| compound | symmetry | method | result |
|---|---|---|---|
| sodium aluminum sulfide (Na3AlS3) | P21/c, monoclinic | r2SCAN with spin–orbit coupling | energy separation of the spin-split valence bands 0.00 meV; spin-splitting parameter α of the valence band 0.00 eV Å; spin splitting of the conduction band 0.00 meV; conduction band spin splitting parameter αc 0.00 eV Å |
| Cs3Sb2(NO3)3F6 | C2/c, monoclinic | r2SCAN with spin–orbit coupling | energy separation of the spin-split valence bands 0.00 meV; spin-splitting parameter α of the valence band 0.00 eV Å; spin splitting of the conduction band 0.00 meV; conduction band spin splitting parameter αc 0.00 eV Å |
| TaS2Br | Cmcm, orthorhombic | r2SCAN with spin–orbit coupling | energy separation of the spin-split valence bands 0.00 meV; spin-splitting parameter α of the valence band 0.00 eV Å; spin splitting of the conduction band 0.00 meV; conduction band spin splitting parameter αc 0.00 eV Å |
| C9H13NO6 | P21 | r2SCAN with spin–orbit coupling | energy separation of the spin-split valence bands 0.00 meV; spin splitting of the conduction band 0.00 meV |
| Sr2SiSe2S2 | P21/m | r2SCAN with spin–orbit coupling | energy separation of the spin-split valence bands 0.00 meV; spin-splitting parameter α of the valence band 0.00 eV Å; spin splitting of the conduction band 0.00 meV; conduction band spin splitting parameter αc 0.00 eV Å |
| zinc titanium nitride (ZnTiN2) | I-42d, tetragonal | r2SCAN with spin–orbit coupling | energy separation of the spin-split valence bands 14 meV; spin splitting of the conduction band 0.00 meV |
| silver cadmium aluminum telluride (AgCdAlTe3) | Cm, monoclinic | r2SCAN with spin–orbit coupling | energy separation of the spin-split valence bands 2 meV; spin-splitting parameter α of the valence band 0.23 eV Å; spin splitting of the conduction band 1 meV; conduction band spin splitting parameter αc 0.16 eV Å |
| thallium calcium bismuth iodide (TlCaBiI6) | P312, trigonal | r2SCAN with spin–orbit coupling | energy separation of the spin-split valence bands 200 meV; spin-splitting parameter α of the valence band 0.84 eV Å; spin splitting of the conduction band 120 meV; conduction band spin splitting parameter αc 0.81 eV Å |
| HfGeO4 | I41/amd, tetragonal | r2SCAN with spin–orbit coupling | energy separation of the spin-split valence bands 0.00 meV; spin-splitting parameter α of the valence band 0.00 eV Å; spin splitting of the conduction band 0.00 meV; conduction band spin splitting parameter αc 0.00 eV Å |
| silver mercury tin sulfide (Ag2HgSnS4) | I-42m, tetragonal | r2SCAN with spin–orbit coupling | energy separation of the spin-split valence bands 1 meV; spin-splitting parameter α of the valence band 0.15 eV Å; spin splitting of the conduction band 0.00 meV; conduction band spin splitting parameter αc 0.17 eV Å |
| GeAsP | P1, triclinic | r2SCAN with spin–orbit coupling | energy separation of the spin-split valence bands 16 meV; spin splitting of the conduction band 34 meV |
| K2C3O5N4 | P21/c, monoclinic | r2SCAN with spin–orbit coupling | energy separation of the spin-split valence bands 0.00 meV; spin-splitting parameter α of the valence band 0.00 eV Å; spin splitting of the conduction band 0.00 meV; conduction band spin splitting parameter αc 0.00 eV Å |
| C5H4NO3PSn | P21/c | r2SCAN with spin–orbit coupling | energy separation of the spin-split valence bands 0.00 meV; spin-splitting parameter α of the valence band 0.00 eV Å; spin splitting of the conduction band 0.00 meV; conduction band spin splitting parameter αc 0.00 eV Å |
| ordered ReSe0.5S1.5 | P-1, triclinic | r2SCAN with spin–orbit coupling | energy separation of the spin-split valence bands 0.00 meV; spin-splitting parameter α of the valence band 0.00 eV Å; spin splitting of the conduction band 0.00 meV; conduction band spin splitting parameter αc 0.00 eV Å |
| GaSb4F13 | I-4, tetragonal | r2SCAN with spin–orbit coupling | energy separation of the spin-split valence bands 0.00 meV; spin splitting of the conduction band 0.00 meV; conduction band spin splitting parameter αc 0.11 eV Å |
| vacancy-ordered double perovskite Rb2HfCl6 | - | r2SCAN with spin–orbit coupling | energy separation of the spin-split valence bands 0.00 meV; spin-splitting parameter α of the valence band 0.00 eV Å; CB split-off energy 0.28 eV; spin splitting of the conduction band 0.00 meV; conduction band spin splitting parameter αc 0.00 eV Å |